{"compound": "LiBiH6", "space_group": "P312, trigonal", "method": "HSE06", "conventional cell volume [Å³]": 86.18, "number of atoms in the cell": 8}
{"compound": "Hf2CoAl3", "space_group": "P63/mmc", "method": "r2SCAN", "conventional cell volume [Å³]": 193.3, "number of formula units Z": 2}
{"compound": "Y3Cu4Ge4", "space_group": "Immm, orthorhombic", "method": "r2SCAN", "unit-cell volume (22 atoms) [Å³]": 385.0}
{"compound": "zirconium(IV) selenide", "space_group": "P4/nmm, tetragonal", "method": "PBEsol", "unit cell volume [Å³]": 125.7, "number of formula units Z": 2}
{"compound": "TlCuF6", "space_group": "R-3", "method": "r2SCAN+U", "volume of the unit cell (hexagonal axes, Z = 3) [Å³]": 308.6, "volume per atom [Å³]": 12.86}
{"compound": "tricopper germanide", "space_group": "Pm-3m, cubic", "method": "r2SCAN+D3(BJ)", "unit cell volume (Z = 1) [Å³]": 48.82, "volume per atom [Å³]": 12.21}
{"compound": "PbVOF5", "space_group": "I4, tetragonal", "method": "PBE", "unit cell volume [Å³]": 321.3, "number of atoms in the cell": 16}
{"compound": "TiNbCo6", "space_group": "P-6m2, hexagonal", "method": "SevenNet-l3i5 (machine-learned potential)", "volume of the conventional unit cell [Å³]": 95.14, "number of atoms in the cell": 8}
{"compound": "Sn3CuAg2", "space_group": "R-3c", "method": "HSE06", "volume of the unit cell (hexagonal axes) [Å³]": 789.1, "number of atoms in the cell": 36}
{"compound": "VRuPtAu", "space_group": "Pmmm, orthorhombic", "method": "r2SCAN", "remark": "doubtful", "unit cell volume [Å³]": 59.70, "number of atoms in the cell": 4, "volume per atom [Å³]": 14.93}
{"compound": "lead(II) carbonate", "space_group": "P212121, orthorhombic", "method": "r2SCAN", "volume of the unit cell [Å³]": 329.4, "number of atoms in the cell": 20}
{"compound": "Ge2Sb2Se5", "space_group": "Cm, monoclinic", "method": "PET-OMat-S (machine-learned potential)", "volume of the conventional unit cell (Z = 2) [Å³]": 490.6, "volume per atom [Å³]": 27.26}
{"compound": "BeZn3Te4", "space_group": "I-42m", "method": "SevenNet-0+D3(BJ) (machine-learned potential)", "volume of the unit cell (16 atoms) [Å³]": 424.2}
{"compound": "CdZn2Se2S", "space_group": "Cc, monoclinic", "method": "Stillinger-Weber (force field)", "unit cell volume [Å³]": 562.0, "number of formula units Z": 4}
{"compound": "Ru2Pt7", "space_group": "P-31m, trigonal", "method": "HSE06", "cell volume V (Z = 1) [Å³]": 132.3}
{"compound": "SnZn3Te4", "space_group": "P-43m, cubic", "method": "PET-OMat-S (machine-learned potential)", "unit-cell volume [Å³]": 269.7, "number of atoms in the cell": 8}
{"compound": "Cd3I5Br", "space_group": "Pmmn, orthorhombic", "method": "r2SCAN+rVV10", "unit cell volume [Å³]": 629.5, "number of atoms in the cell": 18}
{"compound": "Na2YCuI5Br", "space_group": "P1, triclinic", "method": "r2SCAN", "volume of the conventional unit cell (Z = 1) [Å³]": 368.1, "volume per atom [Å³]": 36.81}
{"compound": "Sn2Ge3Si3", "space_group": "Cmm2, orthorhombic", "method": "SG4", "cell volume V [Å³]": 386.1, "number of formula units Z": 2}
{"compound": "Y4AlP5", "space_group": "I4/m, tetragonal", "method": "PET-OMAD-S (machine-learned potential)", "unit cell volume [Å³]": 420.7, "number of formula units Z": 2}
{"compound": "CsY3Hf2Zr2N8", "space_group": "R-3m, rhombohedral", "method": "r2SCAN+rVV10", "unit cell volume (hexagonal axes) [Å³]": 672.0, "number of formula units Z": 3, "volume per atom [Å³]": 14.00}
{"compound": "MgEu5Sb3", "space_group": "P63/mcm, hexagonal", "method": "PBE+U", "unit cell volume (Z = 2) [Å³]": 587.0}
{"compound": "lithium gallium diselenide", "space_group": "I-42d, tetragonal", "method": "r2SCAN+D3(BJ)-ATM", "cell volume V (Z = 4) [Å³]": 367.1}
{"compound": "Pb3CdS4", "space_group": "P4/mmm", "method": "r2SCAN", "unit cell volume (8 atoms) [Å³]": 202.0, "volume per atom [Å³]": 25.25}
{"compound": "Ca2MgAg3", "space_group": "P-3m1", "method": "r2SCAN", "unit cell volume [Å³]": 273.7, "number of atoms in the cell": 12, "volume per atom [Å³]": 22.81}
{"compound": "Cs3ClI2", "space_group": "P-3m1, trigonal", "method": "HSE06", "unit cell volume (Z = 1) [Å³]": 322.6, "volume per atom [Å³]": 53.76}
{"compound": "zinc-blende indium monoantimonide", "space_group": "F-43m, cubic", "method": "PET-OMat-S (machine-learned potential)", "unit cell volume [Å³]": 292.0, "number of formula units Z": 4}
{"compound": "FeNiPd2", "space_group": "P4/mmm", "method": "r2SCAN", "unit cell volume (Z = 1) [Å³]": 53.12, "volume per atom [Å³]": 13.28}
{"compound": "Y3ScIr4", "space_group": "P4/mmm, tetragonal", "method": "PET-OMat-S (machine-learned potential)", "unit-cell volume (Z = 1) [Å³]": 154.6, "volume per atom [Å³]": 19.32}
{"compound": "CaAgRhH6", "space_group": "F-43m", "method": "PET-OMat-S (machine-learned potential)", "unit-cell volume [Å³]": 348.9, "number of atoms in the cell": 36, "volume per atom [Å³]": 9.691}
{"compound": "KIn2F7", "space_group": "Cmmm, orthorhombic", "method": "PBEsol", "conventional cell volume [Å³]": 273.0, "number of atoms in the cell": 20, "volume per atom [Å³]": 13.65}
{"compound": "V2AlC MAX phase", "space_group": "P63/mmc", "method": "PBE", "conventional cell volume [Å³]": 96.79, "number of atoms in the cell": 8}